First-principles data

We ran r²SCAN with HSE06 band edges on Ge vacancy in hexagonal-diamond Ge (space group P63/mmc) (in the growth that favours it most) (remark: In silicon so small a cell misses the pairing of the vacancy's bonds, so +1 comes out stable, which it isn't, and in r2SCAN the levels were 0.4 eV off) and found that its formation energy with Fermi level at valence band top (charge 0) is 2.82 eV, its formation energy with Fermi level at valence band top (charge -1) is 2.83 eV, its formation energy with Fermi level at valence band top (charge -2) is 2.91 eV, its formation energy with Fermi level at valence band top (charge -3) is 3.48 eV and its formation energy with Fermi level at valence band top (charge -4) is 4.29 eV.
We ran r²SCAN+rVV10 with HSE06 band edges on F vacancy in Sn3F8 (space group P21/c) (site 4e at 0.27 0.69 0.46, in the growth that favours it most) (remark: further charges may be stable) and found that its formation energy with Fermi level at valence band top (charge +1) is -0.82 eV, its formation energy with Fermi level at valence band top (charge 0) is 1.24 eV and its formation energy with Fermi level at valence band top (charge -1) is 3.11 eV.
When Te_F in Cu1 F1 Sr1 Te1 (space group P4/nmm) (under the most favorable growth conditions for the defect) is calculated with r²SCAN with HSE06 band edges, the formation energy with Fermi level at valence band top (charge 0) is 4.12 eV and the formation energy with Fermi level at valence band top (charge -1) is 4.33 eV.
When Tl_Pb in Pb5O4(SO4) (tetrabasic lead sulfate) (space group P2_1/c) (Wyckoff site 4e at 0.38, 0.06, 0.62, growth conditions giving the lowest defect formation energy) is calculated with r²SCAN with HSE06 band edges, the formation energy with Fermi level at valence band top (charge +1) is 0.15 eV, the formation energy with Fermi level at valence band top (charge 0) is 0.85 eV and the formation energy with Fermi level at valence band top (charge -1) is 1.90 eV.
When O on As's site in MgSiAsP (space group I212121) (in the growth that favours it most) is calculated with r²SCAN with HSE06 band edges, the formation energy with Fermi level at valence band top (charge +1) is 1.29 eV, the formation energy with Fermi level at valence band top (charge 0) is 2.28 eV and the formation energy with Fermi level at valence band top (charge -1) is 3.58 eV.
We ran r²SCAN with HSE06 band edges on V_Na in Na1 P1 Zn1 (space group P4/nmm) (under the most favorable growth conditions for the defect) and found that its formation energy with Fermi level at valence band top (charge 0) is 0.98 eV and its formation energy with Fermi level at valence band top (charge -1) is 1.02 eV.
When P_Se in As1 In3 Se3 (space group Cm) (2a position (0.68, 0, 0.53), optimal growth conditions for forming this defect) is calculated with r²SCAN+rVV10 with HSE06 band edges (remark: further charges may be stable), the formation energy with Fermi level at valence band top (charge +1) is 0.88 eV, the formation energy with Fermi level at valence band top (charge 0) is 0.87 eV and the formation energy with Fermi level at valence band top (charge -1) is 1.34 eV.
When Fe_Mg in Ge1 Mg2 S4 (space group Pnma) (4a position (0, 0, 0), optimal growth conditions for forming this defect) is calculated with r²SCAN with HSE06 band edges, the formation energy with Fermi level at valence band top (charge +2) is -1.00 eV, the formation energy with Fermi level at valence band top (charge +1) is -0.97 eV, the formation energy with Fermi level at valence band top (charge 0) is 0.22 eV, the formation energy with Fermi level at valence band top (charge -1) is 3.28 eV and the formation energy with Fermi level at valence band top (charge -2) is 7.10 eV.
When Sc vacancy in Sc6TeO12 (space group R-3) (in the growth that favours it most) is calculated with r²SCAN with HSE06 band edges (remark: further charges may be stable), the formation energy with Fermi level at valence band top (charge -3) is 11.11 eV.
We ran r²SCAN+rVV10 with HSE06 band edges on N_S in beta-gallium(II) sulfide (under the most favorable growth conditions for the defect) and found that its formation energy with Fermi level at valence band top (charge 0) is 2.10 eV and its formation energy with Fermi level at valence band top (charge -1) is 2.72 eV.
We ran r²SCAN with HSE06 band edges on V_O in Gd2S3-type yttrium oxide (Wyckoff position 4c at (0.36, 0.25, 0.56), growth conditions giving the defect its lowest formation energy) and found that its formation energy with Fermi level at valence band top (charge +2) is -7.11 eV.
We ran r²SCAN+rVV10 with HSE06 band edges on Y_Cu in Ba1 Cu1 Te3 Y1 (space group Cmcm) (under the most favorable growth conditions for the defect) (remark: further charges may be stable) and found that its formation energy with Fermi level at valence band top (charge +2) is 1.20 eV, its formation energy with Fermi level at valence band top (charge +1) is 2.25 eV and its formation energy with Fermi level at valence band top (charge 0) is 3.38 eV.
When H_C in 3C-silicon carbide (under the most favorable growth conditions for the defect) is calculated with r²SCAN with HSE06 band edges (remark: further charges may be stable), the formation energy with Fermi level at valence band top (charge +3) is 1.06 eV, the formation energy with Fermi level at valence band top (charge +2) is 2.02 eV, the formation energy with Fermi level at valence band top (charge +1) is 2.96 eV, the formation energy with Fermi level at valence band top (charge 0) is 5.05 eV and the formation energy with Fermi level at valence band top (charge -1) is 7.84 eV.
When I on Te's site in rock-salt PbTe (space group Fm-3m) (in the growth that favours it most) is calculated with r²SCAN+rVV10 with HSE06 band edges (remark: further charges may be stable), the formation energy with Fermi level at valence band top (charge +1) is -0.63 eV and the formation energy with Fermi level at valence band top (charge 0) is 0.52 eV.
We ran r²SCAN with HSE06 band edges on V_Li in Li7 Nb1 O6 (space group R3) (Wyckoff position 9b at (0.02, 0.73, 0.56), most favourable chemical potential limit for the defect) (remark: further charges may be stable; The perfect crystal gains by a distortion that a defect or a carrier set off in another calculation, so it is probably unstable at 0 K, and these numbers are for the undistorted form) and found that its formation energy with Fermi level at valence band top (charge 0) is 1.25 eV and its formation energy with Fermi level at valence band top (charge -1) is 2.64 eV.
We ran r²SCAN+rVV10 with HSE06 band edges on La_Sr in rock-salt strontium telluride (space group Fm-3m) (under the most favorable growth conditions for the defect) (remark: further charges may be stable) and found that its formation energy with Fermi level at valence band top (charge +1) is -1.80 eV.